Calculated properties

PBE run on LaBr₂Cl (Pm, no. 6) finished: unit cell volume = 244.3 Å³, number of formula units Z = 2, volume per atom = 30.54 Å³